Simulation summary

DFT (PBEsol) predicts that NbWC2 [Imm2, orthorhombic] has a near-Fermi-level density of states (DOS, window half-width ≈ 0.4 eV) of 0.512 states/eV per atom and a WC–NbC mixing energy (P-6m2 endmembers as reference) of 8.387 meV atom⁻¹.